Calculated properties

Crystal, Symmetry, Theory, Result
NiTmBN, No. 129, r2SCAN meta-GGA, unit cell volume (Z = 2) 87.20 Å³
GaCuZrSe₃, No. 63, DFT (PBEsol), volume of the conventional unit cell (Z = 4) 493.8 Å³
InSc₇La₈O₂₄, No. 2, HSE06 hybrid DFT, unit-cell volume 533.6 Å³; number of formula units Z 1
Zn₂CaCs₂Se₃S, No. 8, PET-OMat-S (machine-learned potential), volume of the conventional unit cell (Z = 2) 539.8 Å³